DFT (PBEsol) run on CsKRb2Ca4As4 (I4mm) finished: optical extinction coefficient at a wavelength of 193 nm = 1.226, directionally averaged long-wavelength refractive index = 2.466